Computed values

| Formula | Space group | Functional | Result |
|---|---|---|---|
| Ba₃Au₂Sn₂ | C2/m, monoclinic | r2SCAN | interband part of Im ε(ω) at a photon energy of 0.5 eV 20; interband part of Im ε(ω) at a photon energy of 0.75 eV 16; interband part of Im ε(ω) at a photon energy of 1 eV 16; interband part of Im ε(ω) at a photon energy of 1.25 eV 13; interband part of Im ε(ω) at a photon energy of 1.5 eV 12; interband part of Im ε(ω) at a photon energy of 2 eV 13 |
| Y₂Ru₂Sn | C2/c, monoclinic | r2SCAN | interband part of Im ε(ω) at a photon energy of 0.5 eV 39; interband part of Im ε(ω) at a photon energy of 0.75 eV 39; interband part of Im ε(ω) at a photon energy of 1 eV 34; interband part of Im ε(ω) at a photon energy of 1.25 eV 29; interband part of Im ε(ω) at a photon energy of 1.5 eV 28; interband part of Im ε(ω) at a photon energy of 2 eV 25 |
| PdSbF₆ | Fm-3m, cubic | r2SCAN | interband part of Im ε(ω) at a photon energy of 3 eV 1.7; interband part of Im ε(ω) at a photon energy of 5 eV 0.30 |
| WCrPt₆ | P4/mmm, tetragonal | r2SCAN | interband part of Im ε(ω) at a photon energy of 0.5 eV 74; interband part of Im ε(ω) at a photon energy of 0.75 eV 72; interband part of Im ε(ω) at a photon energy of 1 eV 81; interband part of Im ε(ω) at a photon energy of 1.25 eV 50; interband part of Im ε(ω) at a photon energy of 1.5 eV 37; interband part of Im ε(ω) at a photon energy of 2 eV 30 |